Simulation summary

With HSE12s, we obtain for NiPdIn2 (space group Pmmm) (P4/mmm order) (remark: doubtful: it includes the strain energy of another functional's geometry) a relative energy E_rel (reference: Pmmm ordering) of 15.60 meV per atom.